Calculated properties

formula	space group	system	theory	remark	result
Pt2Ba7Na3	Cmmm, no. 65	-	r²SCAN	-	ε″ (interband, 0.5 eV) 42; ε″ (interband, 0.75 eV) 27; ε″ (interband, 1 eV) 24; ε″ (interband, 1.25 eV) 17; ε″ (interband, 1.5 eV) 13; ε″ (interband, 2 eV) 4.4
In2Ca5Si2	Cmce, no. 64	-	r²SCAN	-	L* 72; CIELAB red-green coordinate a* 4; CIE 1976 b* coordinate -11; CIELAB chroma 12
La2OSe2	Cmc21	(100) surface, 6.2 Å film	LDA	doubtful: it includes the strain energy of another functional's geometry	surface energy 0.99 J/m²
PbS (110)/CaPtO3 (110) heterostructure	-	-	r²SCAN+rVV10 with HSE06 band edges	-	valence-band edge of PbS above that of CaPtO3 0.610 eV; conduction-band edge of PbS above that of CaPtO3 -2.06 eV